crystal, symmetry, theory, result
BaAg₂SiS₄, I-42m, r2SCAN+rVV10, unit cell volume 361.9 Å³; number of atoms in the cell 16
WCr₅, C2/m, DFT (r2SCAN), volume of the conventional unit cell 146.2 Å³; number of atoms in the cell 12
ZnP4, P21/c, DFT (r2SCAN), volume of the unit cell (Z = 2) 183.8 Å³
BaAg₂GeS₄, I-42m, r2SCAN+rVV10, unit cell volume (Z = 2) 371.5 Å³
Fe₃Co, Cmmm, DFT (PBEsol), volume of the conventional unit cell (Z = 2) 88.23 Å³
Ga₅AlP₆, Pmm2, SevenNet-l3i5 (machine-learned potential), unit cell volume (12 atoms) 249.9 Å³
LiPdIn2, Fm-3m, MACE-MPA-0 (machine-learned potential), cell volume V 290.8 Å³; number of formula units Z 4
La₃AuO₆, P2/m, DFT (r2SCAN), unit cell volume 155.1 Å³; number of atoms in the cell 10; volume per atom 15.51 Å³
Co₄NiCd₅, P4/mmm, DFT (r2SCAN), conventional cell volume (Z = 1) 154.7 Å³
Ni₄In₅Sn₃, P-43m, HISS, unit-cell volume 229.4 Å³; number of formula units Z 1; volume per atom 19.11 Å³
AuTe₂I, P2₁/c, r2SCAN+rVV10, cell volume (16 atoms) 530.4 Å³
BaEu₂ZnO₅, Pnma, revPBE, unit cell volume 548.3 Å³; number of formula units Z 4; volume per atom 15.23 Å³
Li₂H₂SeO₅, P2₁, PBE+D3(BJ), unit cell volume (Z = 2) 222.3 Å³
ThUO4, I4/mcm, DFT (r2SCAN), unit cell volume 340.8 Å³; number of formula units Z 4
Td-WSe2, Pmn21, PET-OMat-S+D3(BJ) (machine-learned potential), cell volume (Z = 4) 245.4 Å³
SnSiO₄, Cmmm, rigid-ion Morse (force field), unit cell volume 121.0 Å³; number of formula units Z 2
TaNb₅Ir₂, P-4m2, DFT (r2SCAN), volume of the conventional unit cell (8 atoms) 136.4 Å³
Ta₂Os₅IrB, P4/nmm, DFT (r2SCAN), cell volume 252.4 Å³; number of atoms in the cell 18
In₂PSb, P-4m2, PBE+D3, cell volume V 123.3 Å³; number of formula units Z 1
alpha-cristobalite SiO₂, P4₁2₁2, MACE-MPA-0 (machine-learned potential), cell volume 186.1 Å³; number of formula units Z 4
BiCuSn₂Se₄, R3m, DFT (r2SCAN), unit-cell volume (hexagonal axes) 623.3 Å³; number of atoms in the cell 24
LiLaW₂Se₈, I-4, DFT (PBEsol), unit cell volume 632.1 Å³; number of atoms in the cell 24
MgSiAs₂, Cm, DFT (PBEsol), unit-cell volume (Z = 4) 374.7 Å³; volume per atom 23.42 Å³
orthorhombic Bi₂Se₃, -, PET-OMAD-S (machine-learned potential), unit-cell volume 549.1 Å³; number of atoms in the cell 20